DFT-r2SCAN run on trigonal Eu3Cu2Zn2P4 (space group P-3m1) finished: mean ε2 over 800–2500 nm (interband only, no Drude term) = 7.1